HSE run on Co2Ag2CuNi (C2/m) finished: density of states within about 0.4 eV of the Fermi energy = 0.265 states/eV per atom, spin polarization near the Fermi level = -15.54 %, maximum atom-resolved spin moment = 2.212 Bohr magnetons
GGA-PBEsol run on Fe4MnCoPt4Ni2 (P4mm) finished: density of states within about 0.4 eV of the Fermi energy = 0.976 states/eV per atom, spin polarization near the Fermi level = -39.90 %, maximum atom-resolved spin moment = 3.320 Bohr magnetons